First-principles data

Within HSE06 + spin-orbit coupling, the junction between ZnS0.6875Te0.3125 and ZnSe, (001) orientation, at the in-plane lattice constant of ZnSe is found to have a theoretical second layer's gap of 2.32 eV.